Simulation summary

Calculations on Zn₂GeSe₄ (space group P4̄2m, #111) with r2SCAN+rVV10 yield a Fröhlich polaron binding energy for holes of 25.3 meV, an average LO phonon energy of 27 meV and an ε_static (polaron model input) of 10.2.